Simulation summary

1. AgHf2N (Cmcm): r2SCAN conventional cell volume 250.4 Å³, number of formula units Z 4
2. D022 NbAl3 (I4/mmm): vdW-DF-cx conventional cell volume 127.0 Å³, number of atoms in the cell 8
3. CuRb2Sb (Cmcm): r2SCAN+rVV10 conventional cell volume (Z = 4) 563.5 Å³
4. CdAg2GeSe4 (Pc): r2SCAN+rVV10 conventional cell volume 415.4 Å³, number of formula units Z 2
5. CoSiN2 (P63/mmc): LDA conventional cell volume (8 atoms) 73.44 Å³
6. TiPtS2Se2 (P2/m): LDA+SOC conventional cell volume (6 atoms) 114.6 Å³
7. CuAg2FrTe2 (C2/m): HSE06 conventional cell volume 489.7 Å³, number of atoms in the cell 12
8. Cd4Mg2Te3Se3 (P1): PET-OMat-S (machine-learned potential) conventional cell volume (Z = 1) 385.2 Å³
9. BiRb3F6 (R3): r2SCAN conventional cell volume (hexagonal axes, Z = 3) 659.4 Å³, volume per atom 21.98 Å³
10. Y3Al3In2N8 (P2/m): r2SCAN conventional cell volume 195.6 Å³, number of atoms in the cell 16
11. CaCu2P2 (I4/mmm): PBEsol conventional cell volume (Z = 2) 151.4 Å³, volume per atom 15.14 Å³
12. platinum monoboride (PtB) (P4/nmm): PET-OMAD-S (machine-learned potential) (remark: doubtful: it relaxed to a cell whose proportions differ from the given one's by over 8%) conventional cell volume (Z = 2) 46.22 Å³
13. AlSc2YN4 (P2/m): PBEsol conventional cell volume (8 atoms) 91.59 Å³
14. ScSI (Pmmn): rev-vdW-DF2 conventional cell volume (6 atoms) 175.1 Å³
15. AlLa2Si (P21/m): PBEsol conventional cell volume 211.2 Å³, number of formula units Z 2, volume per atom 26.40 Å³
16. Ga2BC2 (I4/mmm): PBEsol conventional cell volume 108.0 Å³, number of atoms in the cell 10, volume per atom 10.80 Å³
17. AgCaSb (Pnma): HSE06 conventional cell volume 301.9 Å³, number of atoms in the cell 12
18. wurtzite mercuric telluride: PBEsol conventional cell volume (4 atoms) 138.0 Å³
19. Be6SnTe8 (P-42m): r2SCAN+rVV10 conventional cell volume 376.2 Å³, number of atoms in the cell 15, volume per atom 25.08 Å³
20. Ga2Mn2Na2O7 (P-3m1): PBE+U conventional cell volume (13 atoms) 248.9 Å³, volume per atom 19.15 Å³
21. RhV3Zr2 (R-3m): r2SCAN conventional cell volume (hexagonal axes) 296.6 Å³, number of formula units Z 3
22. In3Ti2Hf3 (Immm): r2SCAN conventional cell volume (Z = 2) 326.3 Å³
23. Au3In2 (P-3m1): PBE conventional cell volume 110.0 Å³, number of atoms in the cell 5
24. In5CoLu (P4/mmm): AM05 conventional cell volume 147.2 Å³, number of atoms in the cell 7
25. SnLa2PbO6 (R3): SevenNet-l3i5 (machine-learned potential) conventional cell volume (hexagonal axes) 505.6 Å³, number of atoms in the cell 30
26. PdK2As2 (Cmcm): r2SCAN+rVV10 conventional cell volume (20 atoms) 548.4 Å³, volume per atom 27.42 Å³
27. Fe5Cr2 (I4/mmm): r2SCAN conventional cell volume (Z = 2) 169.1 Å³, volume per atom 12.08 Å³
28. Fr5CuO2S (P4/mmm): PBEsol conventional cell volume 327.1 Å³, number of formula units Z 1
29. Na2Ga2GeSn (P-6m2): PBEsol+SOC conventional cell volume (6 atoms) 124.4 Å³
30. C2H4FNS (P-1): r2SCAN+D3(BJ) (remark: doubtful: two programs disagree under rev-vdW-DF2) conventional cell volume (18 atoms) 196.1 Å³
31. NiSeO3·2H2O (P21/c): r2SCAN+U conventional cell volume (Z = 4) 417.1 Å³, volume per atom 9.480 Å³
32. cesium lead tribromide (CsPbBr3) (I4/mcm): SevenNet-0+D3(BJ) (machine-learned potential) conventional cell volume 802.0 Å³, number of formula units Z 4